Simulation summary

HfCu₂Li₂Se₄ (space group P222, no. 16) by DFT (PBE) → magnetic moment 0.00 μB/formula unit
In₃Bi₂O₈ (space group C2/m, no. 12) by r2SCAN meta-GGA (remark: the magnetic order is undecided) → magnetic moment per formula unit 0.71 μB
ReRbCl₆ (space group C2/c, no. 15) by r²SCAN+rVV10 → total moment μ_tot 2.0 μB per formula unit
europium(III) fluoride (EuF₃) (space group P3̄m1, no. 164) by r2SCAN meta-GGA → net moment 6.0 μB/formula unit
Sn₂VSe₆ (space group P3̄m1, no. 164) by DFT (PBEsol) (remark: another spin order may be lower) → total spin moment per formula unit 1.16 μB
GaCr₂VO₆ (space group C2, no. 5) by r2SCAN meta-GGA → magnetic moment per formula unit 0.00 μB
NaYSi2O4(OH)4 (space group P21) by r²SCAN+rVV10 → magnetic moment per formula unit 0.00 μB
PtNi₃ (space group P2/m, no. 10) by r2SCAN meta-GGA → net magnetic moment 2.77 μB per formula unit
SbAsO₄ (space group Pnma, no. 62) by r2SCAN meta-GGA → total spin moment 0.00 μB/formula unit
ScS₂ (space group P1̄, no. 2) by r²SCAN+rVV10 → total spin moment per formula unit 0.00 μB
YC (space group Cmcm) by r²SCAN+rVV10 → total magnetic moment per formula unit 0.2 μB
NbHfYO₆ (space group P1̄, no. 2) by DFT (PBE) → net moment 0.00 μB/formula unit
TiSe5 (space group Cmcm) by r2SCAN meta-GGA → net moment 0.00 μB/formula unit
NiRuCo₄ (space group P6̄m2, no. 187) by vdW-DF (remark: another spin order may be lower) → net moment m per formula unit 6.41 Bohr magnetons
Fe₃O₂F₅ (space group P1̄, no. 2) by r²SCAN+U → magnetic moment 0.00 μB/formula unit
VMoS₄ (space group P6̄m2, no. 187) by vdW-DF-cx → total magnetic moment 0.46 μB/formula unit
Ti47BeGe48 (space group Pm) by r2SCAN meta-GGA → net moment per formula unit 0.00 μB
WSr₂O₄S (space group P2/c, no. 13) by r2SCAN meta-GGA → magnetic moment 0.00 μB per formula unit
triclinic CaSi₂O₅ by r²SCAN+rVV10 → net magnetic moment 0.00 μB per formula unit
GaRbF₄ (space group P4/mbm, no. 127) by HSEsol → net moment per formula unit 0.00 μB
Ba2MgCdGe2 (space group Pmc21) by DFT (PBE) → total spin moment 0.00 μB per formula unit
Ru₅Nd₂B₄ (space group Fmmm, no. 69) by r2SCAN meta-GGA (remark: 4f moments left out) → net magnetic moment 0.00 μB/formula unit
FeMnCoO₄ (space group Pnma, no. 62) by r²SCAN+U → magnetic moment per formula unit 6.00 μB
MnNa₂TeO₆ (space group R3, no. 146) by r²SCAN+U (remark: the magnetic order is undecided) → magnetic moment per formula unit 3.0 μB